crystal	symmetry	theory	result
tetragonal Al₅Co₂Sc	I4/mmm	GGA-PBEsol	unit cell volume (Z = 2) 228.1 Å³; volume per atom 14.25 Å³
monoclinic S₅TaTeZr₂	Cm	vdW-DF3-opt1	unit cell volume (18 atoms) 405.8 Å³
monoclinic ordered In₀.₅Ga₀.₅As₀.₂₅P₀.₂₅Sb₀.₅	Pm	rSCAN	unit cell volume 223.4 Å³; number of atoms in the cell 8
tetragonal PtRu₄Zr₅	P4/mmm	r²SCAN	unit cell volume (Z = 1) 175.8 Å³
cubic NbNiSn	F-43m	LDA	unit cell volume 203.9 Å³; number of formula units Z 4; volume per atom 17.00 Å³
tetragonal As₃₂Be₁₅GaSi₁₆	I-4	r²SCANh	unit cell volume (128 atoms) 2428 Å³; volume per atom 18.97 Å³
orthorhombic GeNbSi₂Ta₂Ti₃	Amm2	HISS+SOC	unit cell volume 281.8 Å³; number of atoms in the cell 18
orthorhombic copper indium disulfide (CuInS₂)	Pna2₁	r²SCAN+rVV10	unit cell volume 334.9 Å³; number of formula units Z 4